r2SCAN+rVV10 run on Rb5BiO4F2 (Amm2) finished: mean atoms-in-molecules (AIM) charge on Rb = 0.86 e, mean atoms-in-molecules (AIM) charge on Bi = 2.28 e, mean atoms-in-molecules (AIM) charge on O = -1.20 e, mean atoms-in-molecules (AIM) charge on F = -0.88 e
r2SCAN+U run on InMnF₃ (No. 221) finished: mean atoms-in-molecules (AIM) charge on Mn = 1.64 e, mean atoms-in-molecules (AIM) charge on In = 0.94 e, mean atoms-in-molecules (AIM) charge on F = -0.86 e
r2SCAN+rVV10 run on C₆H₁₇BClN (No. 4) finished: mean atoms-in-molecules (AIM) charge on C = 0.12 e, mean atoms-in-molecules (AIM) charge on H = -0.04 e, mean atoms-in-molecules (AIM) charge on B = 1.99 e, mean atoms-in-molecules (AIM) charge on N = -1.22 e, mean atoms-in-molecules (AIM) charge on Cl = -0.74 e
r2SCAN+rVV10 run on β-germanium diselenide finished: mean atoms-in-molecules (AIM) charge on Ge = 1.02 e, mean atoms-in-molecules (AIM) charge on Se = -0.51 e
r2SCAN run on RuNiCr (No. 11) finished: mean atoms-in-molecules (AIM) charge on Cr = 0.74 e, mean atoms-in-molecules (AIM) charge on Ni = -0.27 e, mean atoms-in-molecules (AIM) charge on Ru = -0.48 e
r2SCAN run on strontium sulfite (No. 11) finished: mean atoms-in-molecules (AIM) charge on Sr = 1.69 e, mean atoms-in-molecules (AIM) charge on S = 2.59 e, mean atoms-in-molecules (AIM) charge on O = -1.43 e
r2SCAN+rVV10 run on C₅H₁₀N₁₀O₂ (No. 2) finished: mean atoms-in-molecules (AIM) charge on C = 0.59 e, mean atoms-in-molecules (AIM) charge on H = 0.17 e, mean atoms-in-molecules (AIM) charge on O = -0.55 e, mean atoms-in-molecules (AIM) charge on N = -0.35 e
r2SCAN+U run on OsPaFeO₆ (No. 15) finished: mean atoms-in-molecules (AIM) charge on Fe = 1.55 e, mean atoms-in-molecules (AIM) charge on Pa = 2.94 e, mean atoms-in-molecules (AIM) charge on Os = 2.27 e, mean atoms-in-molecules (AIM) charge on O = -1.13 e
r2SCAN run on Sr2ZnSi2O7 (P-421m) finished: mean atoms-in-molecules (AIM) charge on Sr = 1.67 e, mean atoms-in-molecules (AIM) charge on Zn = 1.35 e, mean atoms-in-molecules (AIM) charge on Si = 3.30 e, mean atoms-in-molecules (AIM) charge on O = -1.61 e
r2SCAN run on VPd6Zn5 (Cmmm) finished: mean atoms-in-molecules (AIM) charge on V = 1.14 e, mean atoms-in-molecules (AIM) charge on Pd = -0.55 e, mean atoms-in-molecules (AIM) charge on Zn = 0.43 e
r2SCAN run on ordered TiIn₀.₈Al₀.₂ (No. 123) finished: mean atoms-in-molecules (AIM) charge on Ti = 0.83 e, mean atoms-in-molecules (AIM) charge on In = -0.84 e, mean atoms-in-molecules (AIM) charge on Al = -0.80 e
r2SCAN run on silver sulphite (No. 14) finished: mean atoms-in-molecules (AIM) charge on Ag = 0.64 e, mean atoms-in-molecules (AIM) charge on S = 2.71 e, mean atoms-in-molecules (AIM) charge on O = -1.33 e
r2SCAN run on V₂MgAg₂BaO₈ (No. 147) finished: mean atoms-in-molecules (AIM) charge on Ag = 0.68 e, mean atoms-in-molecules (AIM) charge on Ba = 1.66 e, mean atoms-in-molecules (AIM) charge on Mg = 1.77 e, mean atoms-in-molecules (AIM) charge on V = 2.22 e, mean atoms-in-molecules (AIM) charge on O = -1.16 e
r2SCAN run on Zn₇Ag₂ (No. 63) finished: mean atoms-in-molecules (AIM) charge on Ag = -0.34 e, mean atoms-in-molecules (AIM) charge on Zn = 0.10 e
r2SCAN run on GaZn₃Au₄ (No. 139) finished: mean atoms-in-molecules (AIM) charge on Au = -0.63 e, mean atoms-in-molecules (AIM) charge on Zn = 0.63 e, mean atoms-in-molecules (AIM) charge on Ga = 0.64 e
r2SCAN run on Sn₃InNi₄La₂ (No. 115) finished: mean atoms-in-molecules (AIM) charge on La = 1.54 e, mean atoms-in-molecules (AIM) charge on Ni = -0.60 e, mean atoms-in-molecules (AIM) charge on In = 0.03 e, mean atoms-in-molecules (AIM) charge on Sn = -0.23 e
r2SCAN+U run on Cs3SrPu2Br9 (P-3m1) finished: mean atoms-in-molecules (AIM) charge on Cs = 0.90 e, mean atoms-in-molecules (AIM) charge on Sr = 1.57 e, mean atoms-in-molecules (AIM) charge on Pu = 1.50 e, mean atoms-in-molecules (AIM) charge on Br = -0.81 e
r2SCAN+rVV10 run on LiUO₂(AsO₄)·4H₂O (No. 85) finished: mean atoms-in-molecules (AIM) charge on Li = 0.91 e, mean atoms-in-molecules (AIM) charge on U = 3.08 e, mean atoms-in-molecules (AIM) charge on H = 0.63 e, mean atoms-in-molecules (AIM) charge on As = 2.86 e, mean atoms-in-molecules (AIM) charge on O = -1.19 e
r2SCAN run on UY₂Sr₃N₆ (No. 12) finished: mean atoms-in-molecules (AIM) charge on Sr = 1.42 e, mean atoms-in-molecules (AIM) charge on Y = 2.00 e, mean atoms-in-molecules (AIM) charge on U = 2.45 e, mean atoms-in-molecules (AIM) charge on N = -1.79 e
r2SCAN run on Ga₁₆Ir₇Ti₆ (No. 225) finished: mean atoms-in-molecules (AIM) charge on Ti = 1.27 e, mean atoms-in-molecules (AIM) charge on Ir = -1.63 e, mean atoms-in-molecules (AIM) charge on Ga = 0.24 e
r2SCAN run on AlInBaF₆ (No. 156) finished: mean atoms-in-molecules (AIM) charge on Ba = 1.76 e, mean atoms-in-molecules (AIM) charge on In = 0.94 e, mean atoms-in-molecules (AIM) charge on Al = 2.63 e, mean atoms-in-molecules (AIM) charge on F = -0.89 e
r2SCAN run on AlGaFe (No. 107) finished: mean atoms-in-molecules (AIM) charge on Fe = -1.13 e, mean atoms-in-molecules (AIM) charge on Ga = -0.48 e, mean atoms-in-molecules (AIM) charge on Al = 1.61 e
r2SCAN run on ZnMg₃Ba₂Ge₄ (No. 115) finished: mean atoms-in-molecules (AIM) charge on Ba = 1.20 e, mean atoms-in-molecules (AIM) charge on Mg = 1.50 e, mean atoms-in-molecules (AIM) charge on Zn = 0.07 e, mean atoms-in-molecules (AIM) charge on Ge = -1.74 e
r2SCAN run on Ga₃CuNi₅ (No. 193) finished: mean atoms-in-molecules (AIM) charge on Ni = -0.21 e, mean atoms-in-molecules (AIM) charge on Cu = 0.01 e, mean atoms-in-molecules (AIM) charge on Ga = 0.35 e